Computed values

## Sr2NiCuSb2 (space group P-6m2)
PBEsol+DMFT results
electronic specific heat coefficient: 15.354 mJ/(mol K²)

## SnOS (space group I4/m)
PET-MAD, harmonic, at constant volume, on a structure that the potential relaxed and DFT didn't results
constant-volume heat capacity C_V at 298 K (MLIP, harmonic approximation): 62.7 J/(mol K)

## PuMg2Sb2 (space group P-3m1)
r2SCAN+rVV10 results
energy above hull (E_hull): 0.0 meV per atom
cohesive energy (E_coh): 3.29 eV/atom
N(E_F): 0.39 per eV per atom
bare Sommerfeld coefficient: 4.65 mJ/(mol K²)
density: 6.37 g/cm^3
energy of formation including the spin-orbit interaction: -0.665 eV/atom

## Cu2Au5Zn5 (space group C2/m)
r2SCAN results
energy above hull (E_hull): 24 meV per atom
cohesive energy (E_coh): 2.86 eV/atom
N(E_F): 0.24 per eV per atom
bare Sommerfeld coefficient: 7.0 mJ/(mol K²)
density: 13.29 g/cm^3
energy of formation including the spin-orbit interaction: -0.183 eV/atom

## Mg5ZnIn4 (space group P4/mmm)
r2SCAN results
energy above hull (E_hull): 24 meV per atom
cohesive energy (E_coh): 2.08 eV/atom
N(E_F): 0.34 per eV per atom
bare Sommerfeld coefficient: 7.9 mJ/(mol K²)
density: 4.96 g/cm^3

## HfPd4Al5 (space group P4/mmm)
r2SCAN results
energy above hull (E_hull): 46 meV per atom
cohesive energy (E_coh): 4.88 eV/atom
N(E_F): 0.35 per eV per atom
bare Sommerfeld coefficient: 8.3 mJ/(mol K²)
density: 8.15 g/cm^3
energy of formation including the spin-orbit interaction: -0.805 eV/atom

## La2Mg16Ru (space group R3m)
r2SCAN results
energy above hull (E_hull): 64 meV per atom
cohesive energy (E_coh): 2.23 eV/atom
N(E_F): 0.45 per eV per atom
bare Sommerfeld coefficient: 20.1 mJ/(mol K²)
density: 2.79 g/cm^3

## Sr3WO6 (space group P2_1/c)
r2SCAN, harmonic, at constant volume results
C_V(298 K) from r2SCAN harmonic phonons: 203 J/(mol K)

## GaNbS2 (space group P-6m2)
r2SCAN results
energy above hull (E_hull): 133 meV per atom
cohesive energy (E_coh): 4.71 eV/atom
N(E_F): 0.11 per eV per atom
bare Sommerfeld coefficient: 1.00 mJ/(mol K²)
density: 5.08 g/cm^3

## La5PdAu2 (space group Pbam)
r2SCAN results
energy above hull (E_hull): 52 meV per atom
cohesive energy (E_coh): 4.46 eV/atom
N(E_F): 1.07 per eV per atom
bare Sommerfeld coefficient: 20.24 mJ/(mol K²)
density: 8.19 g/cm^3
energy of formation including the spin-orbit interaction: -0.650 eV/atom

## LaSiBO5 (space group P31)
r2SCAN results
vibrational entropy at 50 K: 7.2 J/(mol K)
vibrational entropy at 100 K: 28.8 J/(mol K)
vibrational entropy at 200 K: 76.8 J/(mol K)
vibrational entropy at 298 K: 120.0 J/(mol K)
vibrational entropy at 600 K: 224.0 J/(mol K)
vibrational entropy at 1000 K: 316.0 J/(mol K)

## HfZrTi (space group P-6m2)
r2SCAN results
energy above hull (E_hull): 47 meV per atom
cohesive energy (E_coh): 5.56 eV/atom
N(E_F): 0.86 per eV per atom
bare Sommerfeld coefficient: 6.06 mJ/(mol K²)
density: 8.42 g/cm^3
energy of formation including the spin-orbit interaction: 0.020 eV/atom

## Ga6AlSn (space group P4/mmm)
r2SCAN results
energy above hull (E_hull): 167 meV per atom
cohesive energy (E_coh): 2.82 eV/atom
N(E_F): 0.37 per eV per atom
bare Sommerfeld coefficient: 7.04 mJ/(mol K²)
density: 6.17 g/cm^3
energy of formation including the spin-orbit interaction: 0.168 eV/atom

## FeAl (space group P4/mmm)
r2SCAN results
heat capacity at 50 K and constant volume: 6.6 J/(mol K)
heat capacity at 100 K and constant volume: 21.2 J/(mol K)
heat capacity at 200 K and constant volume: 38.2 J/(mol K)
heat capacity at 298 K and constant volume: 44.0 J/(mol K)
heat capacity at 600 K and constant volume: 48.2 J/(mol K)
heat capacity at 1000 K and constant volume: 49.4 J/(mol K)

## Zr2Co3Al (space group P6_3/mmc)
PBEsol+DMFT results
electronic specific heat coefficient: 13.524 mJ/(mol K²)

## ZrW2Mn9 (space group R-3m)
r2SCAN results
energy above hull (E_hull): 158 meV per atom
cohesive energy (E_coh): 4.11 eV/atom
N(E_F): 0.92 per eV per atom
bare Sommerfeld coefficient: 25.9 mJ/(mol K²)
density: 9.48 g/cm^3
energy of formation including the spin-orbit interaction: 0.117 eV/atom

## TaNb2Si3Ge3 (space group C2)
PBEsol+DMFT results
electronic specific heat coefficient: 9.774 mJ/(mol K²)

## MgZr(BO3)2 (space group R-3)
r2SCAN results
heat capacity at 50 K and constant volume: 13 J/(mol K)
heat capacity at 100 K and constant volume: 51 J/(mol K)
heat capacity at 200 K and constant volume: 116 J/(mol K)
heat capacity at 298 K and constant volume: 155 J/(mol K)
heat capacity at 600 K and constant volume: 211 J/(mol K)
heat capacity at 1000 K and constant volume: 233 J/(mol K)

## ScPd2In7 (space group I4/mmm)
r2SCAN results
energy above hull (E_hull): 0.0 meV per atom
cohesive energy (E_coh): 3.36 eV/atom
N(E_F): 0.30 per eV per atom
bare Sommerfeld coefficient: 7.1 mJ/(mol K²)
density: 7.98 g/cm^3

## Ba2SrSbO6 (space group R-3)
r2SCAN results
energy above hull (E_hull): 46 meV per atom
cohesive energy (E_coh): 5.02 eV/atom
N(E_F): 0.58 per eV per atom
bare Sommerfeld coefficient: 13.8 mJ/(mol K²)
density: 5.89 g/cm^3
energy of formation including the spin-orbit interaction: -2.465 eV/atom

## Sr2PdGe (space group Amm2)
r2SCAN, harmonic results
upper bound over lower bound of the lowest forbidden phonon frequency range (DFT-r2SCAN, 1 if there is none): 1.09
vibrational zero-point energy at the r²SCAN level: 19.2 meV per atom
phonon entropy at 298 K calculated with r2SCAN: 181.2 J/(mol K)

## Pt2Mo-type VNi2
r2SCAN results
vibrational entropy at 50 K: 3.3 J/(mol K)
vibrational entropy at 100 K: 18.9 J/(mol K)
vibrational entropy at 200 K: 53.7 J/(mol K)
vibrational entropy at 298 K: 79.8 J/(mol K)
vibrational entropy at 600 K: 129.6 J/(mol K)
vibrational entropy at 1000 K: 167.1 J/(mol K)

## La3RhIrPdSn3 (space group P-6)
r2SCAN results
energy above hull (E_hull): 0.0 meV per atom
cohesive energy (E_coh): 5.20 eV/atom
N(E_F): 0.56 per eV per atom
bare Sommerfeld coefficient: 11.88 mJ/(mol K²)
density: 9.26 g/cm^3
energy of formation including the spin-orbit interaction: -0.951 eV/atom

## Mg4Pd5Ga (space group P4/mmm)
r2SCAN results
energy above hull (E_hull): 15 meV per atom
cohesive energy (E_coh): 3.72 eV/atom
N(E_F): 0.37 per eV per atom
bare Sommerfeld coefficient: 8.6 mJ/(mol K²)
density: 7.51 g/cm^3

## NiAu4Zn2 (space group I4/mmm)
r2SCAN results
energy above hull (E_hull): 23 meV per atom
cohesive energy (E_coh): 3.18 eV/atom
N(E_F): 0.22 per eV per atom
bare Sommerfeld coefficient: 3.64 mJ/(mol K²)
density: 14.11 g/cm^3
energy of formation including the spin-orbit interaction: -0.154 eV/atom

## Tl2MnV2Te6 (space group C2/m)
r2SCAN+rVV10 results
energy above hull (E_hull): 63 meV per atom
cohesive energy (E_coh): 3.44 eV/atom
N(E_F): 0.39 per eV per atom
bare Sommerfeld coefficient: 10.2 mJ/(mol K²)
density: 6.79 g/cm^3
energy of formation including the spin-orbit interaction: -0.414 eV/atom

## ScCoGe (space group P-62m)
r2SCAN results
energy above hull (E_hull): 21 meV per atom
N(E_F): 0.26 per eV per atom
bare Sommerfeld coefficient: 1.86 mJ/(mol K²)
density: 6.26 g/cm^3

## Ti6Ir5Pt (space group C2/m)
r2SCAN results
energy above hull (E_hull): 23 meV per atom
cohesive energy (E_coh): 6.73 eV/atom
N(E_F): 0.58 per eV per atom
bare Sommerfeld coefficient: 16.4 mJ/(mol K²)
density: 13.36 g/cm^3
energy of formation including the spin-orbit interaction: -0.935 eV/atom

## Ta3Cr2 (space group I4/mmm)
PBEsol+DMFT results
electronic specific heat coefficient: 16.525 mJ/(mol K²)

## Zr2NiSiP (space group P6_3/mmc)
r2SCAN results
energy above hull (E_hull): 18 meV per atom
cohesive energy (E_coh): 5.99 eV/atom
N(E_F): 0.50 per eV per atom
bare Sommerfeld coefficient: 5.90 mJ/(mol K²)
density: 6.01 g/cm^3

## Sr2MgAg4Al3 (space group P-4m2)
r2SCAN results
energy above hull (E_hull): 38 meV per atom
cohesive energy (E_coh): 3.00 eV/atom
N(E_F): 0.56 per eV per atom
bare Sommerfeld coefficient: 13.2 mJ/(mol K²)
density: 5.21 g/cm^3

## Ni5Ag3 (space group Fmmm), -1.2% uniaxial strain along [100]
PBEsol+DMFT results
electronic specific heat coefficient: 128.56 mJ/(mol K²)